Crystal	Space group	Case	Method	Result
titanium zirconium nitride (TiZr$_{2}$N$_{3}$)	I4/mmm	on the lattice of HfZr2N3	GGA-PBEsol	resistivity at 300 K 52.3 μΩ cm
cesium silver bromide (CsAgBr$_{3}$)	Cmc2$_{1}$	-	r²SCAN	formation energy -1.08 eV per atom
barium lead chloride (BaPb$_{2}$Cl$_{6}$)	P31c	-	r2SCAN+rVV10	calculated band gap 3.71 eV
AgSbBr$_{4}$	P2/m	isolated sheet, 2 layers	PBE+D3(BJ)	cleavage energy 0.22 J/m²